La2MgO4 (Cmce) | DFT (r2SCAN) | highest polar longitudinal optical phonon frequency 703 cm-1
Pb2SnS3 (Immm), +1% biaxial strain parallel to (010) | DFT (PBEsol) | energy relative to the unstrained structure 2.432 meV atom⁻¹ | average of the two in-plane principal stresses (tension taken as positive) 1.518 GPa
Ti6Ge2Pt (P-62m) | r2SCAN-L | mean density of states in a window of roughly ±0.2 eV centred on E_F 0.960 states/eV per atom
Y3(BO3)S3 (P-1) | DFT (r2SCAN) | elastic tensor component C44 48.5 GPa | elastic tensor component C55 58.1 GPa | elastic tensor component C66 48.1 GPa | elastic tensor component C14 -2.8 GPa | elastic tensor component C15 9.4 GPa | elastic tensor component C16 2.1 GPa
Si0.5625Ge0.4375/Si0.9375Sn0.0625 on Si(001) | HSE06 with spin–orbit coupling | conduction band discontinuity ΔE_c (positive if higher in Si0.9375Sn0.0625) -0.171 eV | valence band discontinuity ΔE_v (positive if higher in Si0.5625Ge0.4375) 0.201 eV | calculated E_g(Si0.5625Ge0.4375) 0.816 eV | calculated E_g(Si0.9375Sn0.0625) 0.846 eV
SrLaRh2Al4 (Amm2) | DFT (r2SCAN) | real part of the dielectric function at 633 nm -2.6 | ε″(633 nm) 11
C22H24Cd2N10O12S2 (P-1) | r2SCAN+rVV10 | shear elastic modulus 5.1 GPa | elastic modulus (E) 13.6 GPa | Poisson ratio 0.33 | ρ_calc 2.00 g/cc | hydrostatic bulk modulus 10.6 GPa | A_U 3.5
MnMoO3(SeO3)·H2O (P-1) | r2SCAN+U | bulk modulus B_0 52 GPa
CaCo2P2 (I4/mmm), (105) surface plane | DFT (r2SCAN) | work function Φ 3.19 eV
C15H17N3O2S (P-1) | hybrid DFT (HSE06) | calculated bandgap 2.01 eV
YMg2Au2Zn2 (R-3m) | DFT (r2SCAN) | Bader partial charge averaged over Y sites 1.75 e | Bader partial charge averaged over Mg sites 1.51 e | Bader partial charge averaged over Au sites -2.22 e | Bader partial charge averaged over Zn sites -0.15 e
SmCrS3 (Pnma) | DFT (r2SCAN) | ΔE_f -1.73 eV atom⁻¹
high-temperature hexagonal BaAl2O4, (10-11) surface plane, outermost layer half a layer of O, subsurface O and Al, from the bulk band edges | hybrid DFT (HSE06) | surface electron affinity 1.68 eV
Bi2Te3 (R-3m) | r2SCAN+rVV10 | calculated monolayer band gap 1.30 eV | calculated minimum vertical band gap of the free-standing layer 1.50 eV | calculated single-layer band gap including spin-orbit interaction 0.37 eV
SrAl2Ge2O8 (P-3), at 300 K | DFT (r2SCAN) | phonon thermal conductivity 4.7 W/(m·K) | k_L (no isotope scattering) 4.8 W/(m·K) | lattice thermal conductivity κ_L for 100 nm grains 3.5 W/(m·K) | thermal diffusivity α (lattice only) 2.4 mm²/s | C_V/V 1.99 MJ/(m³ K) | heat-capacity-weighted anharmonic phonon linewidth as a percentage of frequency 1.8
CaMnO3 (Pnma) | r2SCAN+U shifted to the HSE06 gap | n_a(589 nm) 2.97 | b-axis refractive index at 589 nm 2.94 | n_c(589 nm) 2.96
ScTiIr2 (P4/mmm) | DFT (r2SCAN) | D(E_F) 0.49 per eV per atom
La2MgRh0.5Ti0.5O6 (P21/c), disordered solid solution | DFT (r2SCAN) | mean first-shell distance R for Rh–O pairs 2.00 Å | mean first-shell distance R for Ti–O pairs 1.96 Å
Sc4SiAsTe2 (P2/m) | DFT (r2SCAN) | electric field gradient (EFG) V_zz at silicon nuclei -0.29 ×10²¹ V/m² | EFG asymmetry (Si) 0.82 | electric field gradient (EFG) V_zz at arsenic nuclei 0.15 ×10²¹ V/m² | EFG asymmetry (As) 0.58 | magnitude of C_Q(As) 1.16 MHz | highest zero-field quadrupole resonance frequency of the As nuclei 0.610 MHz
Nd2ScSi2 (P4/mbm) | DFT (r2SCAN) | plasma frequency 2.27 eV | v_F,rms 2.88 ×10⁵ m/s | ρ_0λ product 30.0 ×10⁻¹⁶ Ω m² | minimum plasma frequency 2.17 eV | ω_p,max 2.31 eV | product of resistivity and electron mean free path along the most favourable axis 28.8 ×10⁻¹⁶ Ω m²
Ca2ZnN2(001) (I4/mmm) with an Ag(111) (Fm-3m) overlayer | r2SCAN+rVV10 (remark: this method failed a lab check: work of separation) | ideal work of separation 0.89 J/m²
LaPtPdIn (R3m) | DFT (LDA) (remark: doubtful: it includes the strain energy of another functional's geometry) | ΔE_f -0.81 eV atom⁻¹
Hf2Pt2Sn (P4/mbm) | DFT (r2SCAN) | Hf 5d projected DOS at the Fermi level (states/eV per Hf atom) 0.50 | Pt 5d projected DOS at the Fermi level (states/eV per Pt atom) 0.14 | Sn 5s projected DOS at the Fermi level (states/eV per Sn atom) 0.043 | Sn 5p projected DOS at the Fermi level (states/eV per Sn atom) 0.19
CdZnTeSe (I212121) | r2SCAN with spin–orbit coupling (remark: The undoped crystal's own electrons and holes change the coefficient by 10 μV/K or more up to 10¹⁸ per cm³ at 900 K, and the second set's often at heavier doping and lower temperature too. Those values hang on the gap, and on giving electrons and holes the same relaxation time. r2SCAN usually makes a gap too narrow. HSE06 gives these bands a gap of 1.41 eV) | intrinsic σ/τ along the a axis at 600 K 0.00017 ×10¹⁸ per Ω m s | intrinsic σ/τ along the a axis at 900 K 0.0086 ×10¹⁸ per Ω m s | intrinsic electrical conductivity in the b direction divided by the relaxation time at 600 K 0.00018 ×10¹⁸ per Ω m s | intrinsic electrical conductivity in the b direction divided by the relaxation time at 900 K 0.0087 ×10¹⁸ per Ω m s | intrinsic σ/τ along c at 600 K 0.00018 ×10¹⁸ per Ω m s | intrinsic σ/τ along c at 900 K 0.0088 ×10¹⁸ per Ω m s
KSeO4 (P-1) | HSE06+BSE | ground-state direct-exciton binding energy 3.519 eV | optical gap (lowest bright exciton) 4.275 eV
Cs3SbS3 (P213), (210) surface plane, outermost layer Cs, subsurface 2 S, from the bulk band edges | hybrid DFT (HSE06) | surface electron affinity 0.86 eV
IrBiP (P21/c) | DFT (r2SCAN) | mean phonon frequency ⟨ω⟩ for Ir atoms 146 cm-1 | mean phonon frequency ⟨ω⟩ for Bi atoms 114 cm-1 | mean phonon frequency ⟨ω⟩ for P atoms 340 cm-1
C10H9AgF3N3O3S (P-1) | r2SCAN+rVV10 | shear elastic modulus 5.2 GPa | elastic modulus (E) 14.2 GPa | Poisson ratio 0.35 | ρ_calc 2.13 g/cc | hydrostatic bulk modulus 14.2 GPa | A_U 4.5
TiO2-II (Pbcn) | r2SCAN+rVV10 | ρ_calc 4.35 g/cc | ΔE vs. competing phases -148 meV atom⁻¹ | cohesive energy 6.92 eV atom⁻¹; vs expt.: density = 4.33 g/cm³ (columbite TiO2-II); TiO2 (rutile, P42/mnm): cohesive energy = 6.5805 eV per atom (0 K)
Co(0001) (P63/mmc)/SnSb2Te4(0001) (R-3m) | r2SCAN+rVV10 with HSE06 band edges (remark: this method failed a lab check: a barrier's change between two metals on one substrate) | n-type SBH -0.294 eV | p-type SBH 0.513 eV
LaNiGe2Sn (I4mm) | DFT (LDA) | V/N 19.5 Å^3/atom
LiMg(SO4)F (P-1) | DFT (r2SCAN) | elastic tensor component C24 8.9 GPa | elastic tensor component C25 2.6 GPa | elastic tensor component C26 -10.2 GPa | elastic tensor component C34 -1.3 GPa | elastic tensor component C35 -7.8 GPa | elastic tensor component C36 -3.6 GPa